DFT results

In2Pt5S6 (space group P21/c, no. 14)
functional: DFT (r2SCAN)
effective hole mass along a direction 12° from the a axis: 0.12 m₀
b-axis hole effective mass: 0.36 m₀
hole effective mass at 12° from the normal to the ab plane: 0.47 m₀

C10H14B2Cl4N2O4Pd (space group P-1, no. 2)
functional: r2SCAN+rVV10
hole effective mass along [100]: 4.7 m₀

NdTeF (space group P4/nmm)
functional: DFT (r2SCAN)
basal-plane hole effective mass: 0.31 m₀
effective hole mass along the crystallographic c axis: 8.6 m₀

Li4Cs2SbAs (space group Pmm2, no. 25)
functional: r2SCAN+rVV10
hole effective mass along [100]: 0.22 m₀
b-axis hole effective mass: 0.82 m₀
effective hole mass along the crystallographic c axis: 21 m₀

W2AgLaO8 (space group P-1, no. 2)
functional: DFT (r2SCAN)
effective mass of holes at an angle of 11° to [10−1]: 0.89 m₀
effective mass of holes at an angle of 19° to [1−11]: 2.5 m₀
effective mass of holes at an angle of 9° to [110]: 5.1 m₀

Hg3K2Ge2Se8 (space group Aea2, no. 41)
functional: r2SCAN+rVV10
b-axis hole effective mass: 0.67 m₀
hole effective mass along [100]: 0.82 m₀
effective hole mass along the crystallographic c axis: 0.85 m₀

NaCaTmBr6 (space group P-31c)
functional: r2SCAN+rVV10
basal-plane hole effective mass: 7.0 m₀
effective hole mass along the crystallographic c axis: 0.76 m₀

PdF2 (space group P21/c, no. 14)
functional: r2SCAN+rVV10
hole effective mass at 8° from the normal to the bc plane: 2.0 m₀
valence-band hole effective mass at an angle of 8° to c: 2.9 m₀
b-axis hole effective mass: 8.1 m₀

K2Al2As2O7 (space group P-3m1)
functional: DFT (r2SCAN)
basal-plane hole effective mass: 8.7 m₀
effective hole mass along the crystallographic c axis: 3.4 m₀

SnBeK2F6 (space group P1, no. 1)
functional: DFT (r2SCAN)
effective mass of holes at an angle of 22° to [11−1]: 2.2 m₀
effective mass of holes at an angle of 19° to [111]: 5.9 m₀
hole effective mass at 12° from the b axis: 10 m₀

RuK2RbO4 (space group I-4, no. 82)
functional: DFT (r2SCAN)
basal-plane hole effective mass: 23 m₀
effective hole mass along the crystallographic c axis: 12 m₀

NaK2HTe (space group P4/mmm, no. 123)
functional: r2SCAN+rVV10
basal-plane hole effective mass: 5.2 m₀
effective hole mass along the crystallographic c axis: 0.38 m₀